NaGd2RuO6 (P21/c, monoclinic) by r2SCAN meta-GGA => atomic volume 12.4 Å³/atom
Al3SbAs2 (P-3m1), P3m1 order with 17% unlike pairs by r2SCAN meta-GGA => atomic volume 20.0 Å³/atom
TlMgAuSe2 (P2/c, monoclinic) by r2SCAN+rVV10 => electron DOS mass mde 0.63 m0, NC (300 K) 1.2e+19 cm⁻³, gap to the next-higher conduction band 0.23 eV, hole effective mass 0.72 m0, hole density-of-states effective mass 1.2 m0, Nv at 300 K 3.2e+19 cm⁻³
ordered FrI0.5Br0.5 (R-3m, rhombohedral) by r2SCAN+rVV10 => energy separation between the two highest valence bands 0.00 eV
Ca2Pt3Al4Ge (P-4m2) by r2SCAN meta-GGA => reflectance dip wavelength 720 nm, R at the reflectance dip 63 %
CsMn4O8 (Cm, monoclinic) by r2SCAN meta-GGA => density 5.45 g/cm^3, formation energy ΔEcp relative to the most competing phases 55 meV/atom, cohesive energy of the solid 4.81 eV/atom
Sn5Se6 (C2/m, monoclinic) by r2SCAN+rVV10 => atomic volume 27.0 Å³/atom
Ti2VAl (Fm-3m) by r2SCAN meta-GGA => reflectance dip wavelength 610 nm, R at the reflectance dip 48 %
ordered Ga0.25Al1.75O3 (R-3, rhombohedral) by HSE06 hybrid DFT => calculated band gap including spin-orbit coupling 7.41 eV
FeB-type HfSi (Pnma, orthorhombic) by r2SCAN meta-GGA => stiffness coefficient c11 258 GPa, stiffness coefficient c12 121 GPa, stiffness coefficient c13 85.3 GPa, stiffness coefficient c22 268 GPa, stiffness coefficient c23 82.1 GPa, stiffness coefficient c33 336 GPa
chalcopyrite AgAlTe2 by strained cells' stresses (r2SCAN+rVV10) => longitudinal modulus M passed to AMSET 73 GPa
monoclinic HfO2 (P21/c), Mg on Hf's site next to Sn on Hf's site by PBE0 (remark: the host may rearrange around Mg_Hf–Sn_Hf(+2); the host may rearrange around Mg_Hf(+1)) => E_bind for (Mg_Hf–Sn_Hf)^{••} from Mg_Hf^{•} + Sn_Hf^{•} (energy cost of separating the pair) 0.31 eV
MgVBr4 (P2/m, monoclinic) by r2SCAN+U+rVV10 => magnetic moment per atom 0.00 Bohr magnetons per atom
Ti2Au6In (C2/m, monoclinic) by r2SCAN meta-GGA => electric field gradient Vzz at Ti -1.91 ×10²¹ V/m², ηQ(Ti) 0.59, abs(CQ) for Ti 11.4 MHz, position of the highest-frequency peak in the titanium NQR spectrum 2.36 MHz, electric field gradient Vzz at In -1.97 ×10²¹ V/m²
MnFe3 (I4/mmm, tetragonal) by r2SCAN meta-GGA => average Mn Bader charge 0.34 e, average Fe Bader charge -0.11 e
β-TeO3, -4.5% (11-20) biaxial strain by r2SCAN+D3(BJ) => calculated minimum vertical band gap 2.617 eV
amorphous Al75Sr25 oxide by r2SCAN+rVV10 (remark: a learned potential made the glass) => ⟨Z*⟩ of Al 2.57 e, ⟨Z*⟩ of O -1.84 e, ⟨Z*⟩ of Sr 2.42 e
C15H17NO2S (P-1, triclinic) by r2SCAN+rVV10 => average volume of carbon atoms by Bader partitioning 10.6 Å^3, average volume of hydrogen atoms by Bader partitioning 6.6 Å^3, average volume of oxygen atoms by Bader partitioning 18.0 Å^3, average volume of nitrogen atoms by Bader partitioning 13.3 Å^3, average volume of sulfur atoms by Bader partitioning 5.7 Å^3
lithium niobite (LiNbO2), -1% (10-10) biaxial strain by r2SCAN meta-GGA => ε(0) 14.2
NbSnTe2SSe (Pm, monoclinic) by rVV10 => near-Fermi-level density of states (DOS, window half-width ≈ 0.4 eV) 0.430 states/eV per atom, ΔH_mix relative to NbSnS3Se (Pm) and NbSnTe3Se (Pm) 5.934 meV/atom
NbAu2 (P6/mmm, hexagonal), P = 4 GPa by optB86b-vdW => lowest zone-center optical phonon frequency (negative if imaginary) 55.10 1/cm
Y3Ag2In3 (P-62m, hexagonal) by r2SCAN meta-GGA => L* 76, a* value 3, colour coordinate b* 4, C*ab 5
Cu2ZnSiSe2S2 (C2, monoclinic) by r2SCAN meta-GGA => incompressibility 79 GPa
Pb2(BO3)Br (P321), holes by HSE06 + SOC => highest power factor normalised by the relaxation time at 300 K 21 ×10¹⁰ W/(m K² s), highest power factor normalised by the relaxation time at 600 K 43 ×10¹⁰ W/(m K² s), highest power factor normalised by the relaxation time at 900 K 51 ×10¹⁰ W/(m K² s)
La3GaO6 (Cmc21, orthorhombic), calculated at 300 K by r2SCAN meta-GGA => frequency at 50% cumulative lattice thermal conductivity for 100 nm grains 56 1/cm, frequency at 90% cumulative lattice thermal conductivity for 100 nm grains 183 1/cm
Y2Ti2Si3 (R-3m, rhombohedral) by r2SCAN meta-GGA => E_form -0.53 eV/atom
ordered GaTe0.25Se0.25S0.5 (R3m, rhombohedral) by PET-MAD-S 1.6+D3(BJ) (machine-learned potential) => lowest zone-center optical phonon frequency (negative if imaginary) 20.92 1/cm
monoclinic As2Se3 (P21/c, monoclinic), +1.5% (010) biaxial strain by HSE06+D3(BJ) => calculated energy gap 2.10 eV [measured: unstrained As2Se3 (P21/c): band gap 2.1 eV (crystalline)]
VMoZn4 (F-43m, cubic) by r2SCAN meta-GGA => incompressibility 129 GPa
Tl2PaOs3O12 (R-3m, rhombohedral) by r2SCAN meta-GGA => magnetic moment per atom 0.00 Bohr magnetons per atom
BaCaMgSbP (Cmc21, orthorhombic), calculated at 300 K by r2SCAN+rVV10 => frequency at 50% cumulative lattice thermal conductivity for 100 nm grains 53 1/cm, frequency at 90% cumulative lattice thermal conductivity for 100 nm grains 177 1/cm
AcPd4Al (Cmmm) by r2SCAN meta-GGA => number of electrons in occupied 3p states per Al atom 2.1, aluminum 3p band centre (filled states only, Fermi level at zero) -3.30 eV